Calculated properties

Q: What does r2SCAN meta-GGA give for ordered SrPd<sub>2</sub>As<sub>0.5</sub>P<sub>1.5</sub> (P-4m2)?
A: The wavelength of the dip in reflectivity is 400 nm and the dip reflectance is 18 %.

Q: What does r2SCAN meta-GGA give for the vanadium zinc gallium carbide V<sub>4</sub>ZnGaC<sub>2</sub> (P-6m2)?
A: The wavelength of the dip in reflectivity is 410 nm and the dip reflectance is 46 %.

Task: estimate the r2SCAN+rVV10 result for KAuTe (P63/mmc).
Answer: wavelength of the dip in reflectivity 660 nm and dip reflectance 23 %

Task: estimate the r2SCAN meta-GGA result for intermetallic Hf<sub>4</sub>Ru<sub>3</sub>Ir (I4/mmm).
Answer: wavelength of the dip in reflectivity 450 nm and dip reflectance 44 %

Q: What does r2SCAN meta-GGA give for LaAu2 (P6/mmm)?
A: The wavelength of the dip in reflectivity is 400 nm and the dip reflectance is 21 %.

Task: estimate the r2SCAN meta-GGA result for intermetallic BaLaMg<sub>2</sub> (P4/mmm).
Answer: wavelength of the dip in reflectivity 470 nm and dip reflectance 48 %

Task: estimate the r2SCAN+rVV10 result for intermetallic CaPdBi (F-43m).
Answer: wavelength of the dip in reflectivity 660 nm and dip reflectance 10 %

Q: What does r2SCAN meta-GGA give for MgAuZn4 (Cmcm)?
A: The wavelength of the dip in reflectivity is 510 nm and the dip reflectance is 76 %.

Task: estimate the r2SCAN meta-GGA result for MnPdPt2 (P4/mmm).
Answer: wavelength of the dip in reflectivity 600 nm and dip reflectance 58 %

Q: What does r2SCAN meta-GGA give for the scandium rhodium carbide Sc<sub>3</sub>RhC<sub>4</sub> (C2/m)?
A: The wavelength of the dip in reflectivity is 670 nm and the dip reflectance is 42 %.

Task: estimate the r2SCAN meta-GGA result for L12 ZrRh<sub>3</sub>.
Answer: wavelength of the dip in reflectivity 540 nm and dip reflectance 43 %

Q: What does r2SCAN meta-GGA give for Nb2ZnIn (I4/mmm)?
A: The wavelength of the dip in reflectivity is 480 nm and the dip reflectance is 48 %.